Calculated properties

At the LDA level, AlBP2 (P-4m2) (remark: doubtful: the cell and its end members may not have kept one structure) shows an energy of mixing from BP and AlP in the F-43m structure of 261.2 meV/atom.